| compound | symmetry | system | theory | remark | minimum distance from Co to its nearest neighbors [Å] | mean strain normal to the load axis [%] |
|---|---|---|---|---|---|---|
| Co₂Pt₃Ni₂ | I4mm | uniaxial strain ε = +2.4% along [110] | r²SCAN | doubtful: the cells may be in different spin or electronic states, so their differences needn't come from the stated change | 2.400 | -1.041 |